tetragonal O4SbSn in #119 was studied in optB88-vdW, where its unit cell volume equals 186.8 Å³ and its number of formula units Z equals 2. tetragonal CmZnAsO in #129 was studied in r²SCAN, where its unit cell volume (8 atoms) equals 143.2 Å³. Within r²SCAN, rhombohedral As3B7P2Sb2 in #160 is found to have a unit cell volume (hexagonal axes) of 602.0 Å³ and a number of formula units Z of 3. orthorhombic GaLaPd in #44 was studied in GGA-PBEsol, where its unit cell volume equals 253.8 Å³, its number of atoms in the cell equals 12 and its volume per atom equals 21.15 Å³. rhombohedral palladium (Pd) in #166 was studied in WC, where its unit cell volume (hexagonal axes) equals 132.6 Å³ and its number of atoms in the cell equals 9. Within GGA-PBE, cubic argentous oxide is found to have a unit cell volume of 111.3 Å³, a number of atoms in the cell of 6 and a volume per atom of 18.55 Å³. Within r²SCAN, LuY(BO3)2 in P2/c is found to have a unit cell volume of 231.4 Å³ and a number of atoms in the cell of 20. Within PET-OMAD-S (machine-learned potential), cubic AsLa2Sb in #227 is found to have a unit cell volume of 2010 Å³ and a number of atoms in the cell of 64. Within PBE0, tetragonal Ba2BiRb2Sb in #115 is found to have a unit cell volume (Z = 2) of 605.0 Å³ and a volume per atom of 50.42 Å³. PbZn2TiO6 in R3 was studied in r2SCAN+rVV10, where its unit cell volume (hexagonal axes, Z = 3) equals 333.6 Å³. Within r²SCAN, Mg2Pb2SSe3 in P3m1 is found to have a unit cell volume of 250.6 Å³ and a number of formula units Z of 1. Ag2MnCl4 in I-42m was studied in r2SCAN+U+rVV10, where its unit cell volume equals 357.6 Å³ and its number of atoms in the cell equals 14. diamond cubic Si in Fd-3m was studied in PET-OMAD-S (machine-learned potential), where its unit cell volume equals 160.4 Å³ and its number of atoms in the cell equals 8. Within r²SCAN, monoclinic GeSi10Sn in #6 is found to have a unit cell volume (12 atoms) of 256.1 Å³. tetragonal Br5ClRb2Sn in #107 was studied in vdW-DF3-opt2, where its unit cell volume equals 579.2 Å³ and its number of formula units Z equals 2. Within r²SCAN, trigonal Ga2MgRh2Zn in #164 is found to have a unit cell volume of 86.16 Å³ and a number of formula units Z of 1.